Computed values

Q: What does r2SCAN give for the (010) surface of PtGe4 (space group Ccce) (remark: on (010), C next to Ge, H to Pt)?
A: The r2SCAN energy of CH4 fragments coadsorbed on neighboring sites is 0.22 eV.

Q: What does HSE06 give for Bi6 Co1 O12 (space group P-1, triclinic)?
A: The theoretical energy band gap is 0.97 eV.

Q: What does PBEsol give for Gd3 In1 O1 (space group P-4m2, tetragonal)?
A: The formation energy from the elements is -1.52 eV/atom.

Q: What does r2SCAN+rVV10 give for Br4 Cl1 Li1 Pb2 (space group C2/m, monoclinic)?
A: The energy separation ΔE to the next valence band is 0.12 eV.